{"formula": "CaAgF4", "sg": "I4/mcm", "case": "for T = 300 K", "xc": "r2SCAN", "phonon frequency at 50% of cumulative κ_lat (grain size 100 nm) [1/cm]": 69, "phonon frequency at 90% of cumulative κ_lat (grain size 100 nm) [1/cm]": 247}
{"formula": "MnAsS4", "sg": "C2/m", "case": "for T = 300 K", "xc": "r²SCAN+rVV10", "phonon frequency at 50% of cumulative κ_lat (grain size 100 nm) [1/cm]": 95, "phonon frequency at 90% of cumulative κ_lat (grain size 100 nm) [1/cm]": 189}
{"formula": "Na3AgS2", "sg": "Ibam", "case": "for T = 300 K", "xc": "r2SCAN", "phonon frequency at 50% of cumulative κ_lat (grain size 100 nm) [1/cm]": 48, "phonon frequency at 90% of cumulative κ_lat (grain size 100 nm) [1/cm]": 175}
{"formula": "BaMnRhO6", "sg": "P312", "case": "for T = 300 K", "xc": "r2SCAN", "phonon frequency at 50% of cumulative κ_lat (grain size 100 nm) [1/cm]": 81, "phonon frequency at 90% of cumulative κ_lat (grain size 100 nm) [1/cm]": 289}
{"formula": "grumiplucite (Bi2HgS4)", "case": "for T = 300 K", "xc": "r²SCAN+rVV10", "phonon frequency at 50% of cumulative κ_lat (grain size 100 nm) [1/cm]": 31, "phonon frequency at 90% of cumulative κ_lat (grain size 100 nm) [1/cm]": 122}
{"formula": "Sr3In2As4", "sg": "Pnnm", "case": "for T = 300 K", "xc": "r²SCAN+rVV10", "phonon frequency at 50% of cumulative κ_lat (grain size 100 nm) [1/cm]": 52, "phonon frequency at 90% of cumulative κ_lat (grain size 100 nm) [1/cm]": 127}
{"formula": "FeAlO(PO4)", "sg": "P2_1/c", "case": "for T = 600 K", "xc": "r²SCAN+U", "phonon frequency at 50% of cumulative κ_lat (grain size 100 nm) [1/cm]": 69, "phonon frequency at 90% of cumulative κ_lat (grain size 100 nm) [1/cm]": 250}
{"formula": "Tl2Mn2O7", "sg": "Fd-3m", "case": "for T = 600 K", "xc": "r²SCAN+U", "phonon frequency at 50% of cumulative κ_lat (grain size 100 nm) [1/cm]": 92, "phonon frequency at 90% of cumulative κ_lat (grain size 100 nm) [1/cm]": 475}
{"formula": "CuS2O7", "sg": "P-1", "case": "at 300 K", "xc": "r2SCAN", "phonon frequency at 90% of cumulative κ_lat (grain size 100 nm) [1/cm]": 242}